Simulation summary

MACE-MPA-0 (machine-learned potential) gives monoclinic TaNbO5 in Pm, #6 (remark: doubtful) a unit-cell volume (7 atoms) of 100.3 Å³.
r2SCAN meta-GGA predicts that orthorhombic Sc2IrRu3As4 in C222, #21 has a unit cell volume of 334.9 Å³, a number of atoms in the cell of 20 and a volume per atom of 16.75 Å³.
GGA-PBEsol gives diamond cubic Si in Fd-3m a unit cell volume (8 atoms) of 160.6 Å³.
PBE+D3(BJ) gives trigonal ZnB2I8 in P-3m1, #164 a cell volume (11 atoms) of 420.6 Å³.
optB86b-vdW gives tetragonal germanium dichloride in P4_12_12, #92 a cell volume V (12 atoms) of 331.2 Å³.
HISS gives rhombohedral RhPd in R-3m, #166 a unit cell volume (hexagonal axes, Z = 3) of 84.43 Å³ and a volume per atom of 14.07 Å³.
r2SCAN meta-GGA gives tetragonal BaMg6Al2 in P4/mmm, #123 a cell volume (9 atoms) of 226.8 Å³.
r2SCAN+U+rVV10 gives LaVF7 in P21/c a unit-cell volume (Z = 4) of 433.1 Å³ and a volume per atom of 12.03 Å³.
PET-OMat-S+D3(BJ) (machine-learned potential) predicts that Ga4AlP5 in R3m has a unit cell volume (hexagonal axes) of 605.6 Å³ and a number of formula units Z of 3.
PET-OMat-S (machine-learned potential) predicts that rhombohedral BaNi3 in R-3m, #166 has a unit cell volume (hexagonal axes, Z = 3) of 235.7 Å³ and a volume per atom of 19.64 Å³.
r2SCAN meta-GGA gives trigonal Ta7In2C6 in P-3m1, #164 a volume of the conventional unit cell of 196.6 Å³, a number of formula units Z of 1 and a volume per atom of 13.11 Å³.
r2SCAN meta-GGA gives monoclinic Pt3InSn5 in C2/c, #15 a volume of the conventional unit cell of 806.4 Å³ and a number of formula units Z of 4.
HSE06 hybrid DFT gives tetragonal Hf3Ir2Cu in P4/mmm, #123 a unit cell volume of 103.7 Å³, a number of atoms in the cell of 6 and a volume per atom of 17.29 Å³.
PET-OMat-S+D3(BJ) (machine-learned potential) gives hexagonal MoSeTe in P6_3mc, #186 a volume of the unit cell of 130.8 Å³ and a number of atoms in the cell of 6.
Stillinger-Weber (force field) predicts that tetragonal Zn2SeS in P-4m2, #115 has a cell volume V of 85.91 Å³ and a number of formula units Z of 1.
r2SCAN meta-GGA gives Y3RuGa3Sn2 in P-62m a conventional cell volume (9 atoms) of 197.5 Å³.
r2SCAN+rVV10 gives monoclinic KTl2Cl4 in C2/m, #12 a volume of the conventional unit cell (28 atoms) of 894.9 Å³.
OFR2 predicts that hexagonal lutetium monotelluride in P-6m2, #187 has a unit-cell volume (Z = 1) of 53.54 Å³.
GGA-PBEsol gives tetragonal Ce2Co2SnGeH2 in P4mm, #99 a cell volume of 119.9 Å³, a number of formula units Z of 1 and a volume per atom of 14.99 Å³.
r2SCAN meta-GGA predicts that orthorhombic Na2IrH7 in Cmcm, #63 has a cell volume of 416.8 Å³ and a number of atoms in the cell of 40.
HSE06 hybrid DFT gives hexagonal molybdenum phosphide a unit cell volume (Z = 1) of 28.16 Å³ and a volume per atom of 14.08 Å³.
r2SCAN-L gives orthorhombic TiRh5 in Cmmm, #65 a unit cell volume (12 atoms) of 170.2 Å³.
DFT-LDA gives rhombohedral ordered Sn0.3Ge0.6Si0.1 in R3m, #160 a cell volume V (hexagonal axes, 30 atoms) of 772.9 Å³.
r2SCAN meta-GGA gives cubic Li2PdIn in F-43m, #216 a volume of the unit cell (16 atoms) of 256.5 Å³.